{"compound": "Ga₂ZnCa₃", "space_group": "Cmmm, No. 65", "method": "r²SCAN", "bulk elastic modulus [GPa]": 40}
{"compound": "La2YFeBi", "space_group": "P4/mmm", "method": "r2SCAN+rVV10", "bulk elastic modulus [GPa]": 58}
{"compound": "Ga₂AlPBi₂", "space_group": "Imm2, No. 44", "method": "PET-OMAD-S (machine-learned potential)", "bulk elastic modulus [GPa]": 50}
{"compound": "SnZn₂Rh₄Zr", "space_group": "P4/mmm, No. 123", "method": "r²SCAN", "bulk elastic modulus [GPa]": 191}
{"compound": "HoCsS₂", "space_group": "P6₃/mmc, No. 194", "method": "r2SCAN+rVV10", "bulk elastic modulus [GPa]": 49}
{"compound": "In₃Hf₅", "space_group": "P4/mmm, No. 123", "method": "r²SCAN", "bulk elastic modulus [GPa]": 101}
{"compound": "Cu2BeO3", "space_group": "P-4m2", "method": "r2SCAN+U", "bulk elastic modulus [GPa]": 184}
{"compound": "CdAu₃Y₄", "space_group": "P4/mmm, No. 123", "method": "GGA-PBEsol", "bulk elastic modulus [GPa]": 84}
{"compound": "RuFe₂O₆", "space_group": "Pbcn, No. 60", "method": "r2SCAN+U", "bulk elastic modulus [GPa]": 194}
{"compound": "Tc₃Np₂Si₄", "space_group": "P2₁/c, No. 14", "method": "r²SCAN", "bulk elastic modulus [GPa]": 147}
{"compound": "Ga₂MgCa", "space_group": "Pnma, No. 62", "method": "r²SCAN", "bulk elastic modulus [GPa]": 47}
{"compound": "GaCo₄Sc₅", "space_group": "P4/mmm, No. 123", "method": "r²SCAN", "bulk elastic modulus [GPa]": 95}